Computed values

1. Be13 Cu2 Te14 [R3m]: r2SCAN+rVV10 volume of the conventional unit cell (hexagonal axes, Z = 3) 1937 Å³
2. As1 In2 Se1 [P-3m1]: HSE06+D3 volume of the conventional unit cell (Z = 2) 224.6 Å³
3. Ag1 In1 Te2 [I-42d]: r2SCAN volume of the conventional unit cell (Z = 4) 545.8 Å³, volume per atom 34.11 Å³
4. Ge1 O5 Sr3 [P4/ncc]: r2SCAN volume of the conventional unit cell 556.2 Å³, number of atoms in the cell 36
5. O2 Zr1 [Cmcm]: r2SCAN volume of the conventional unit cell (Z = 8) 367.7 Å³, volume per atom 15.32 Å³
6. Li1 Ni1 Sm4 [F-43m]: r2SCAN volume of the conventional unit cell 2616 Å³, number of atoms in the cell 96
7. Si1 Ti1 Zr1 [Cmcm]: PBEsol volume of the conventional unit cell (12 atoms) 207.8 Å³, volume per atom 17.32 Å³
8. SrPbZr2O6 [Pmm2]: SevenNet-l3i5 (machine-learned potential) volume of the conventional unit cell (Z = 1) 150.8 Å³, volume per atom 15.08 Å³